Computed values

| formula | symmetry | method | result |
|---|---|---|---|
| CsUTiSe5 | Pmma | r²SCAN+rVV10 | sizes of spin moments (with spin-orbit coupling, U) 1.75 μB; sizes of spin moments (with spin-orbit coupling, Ti) 0.11 μB; net spin moment (with spin-orbit coupling) 1.85 μB per formula unit |
| rhombohedral Na2TlLaI6 | R3 | r²SCAN+rVV10 | volume 41.7 Å³/atom |